Simulation summary

Calculations on Y2Fe2Ir3B4 (Fmmm) with r2SCAN yield a density of electronic states at εF of 0.35 per eV per atom.